According to DFT (PBEsol), Sr2ZnHg2Al [P-6m2] has an enthalpy of formation of -0.40 eV per atom.
At the r²SCAN shifted to the HSE06 gap + SOC level, LuBiV2O8 [I-4m2] shows a n⊥c (λ = 589 nm) of 2.23 and a refractive index at 589 nm for light polarized along c of 2.45.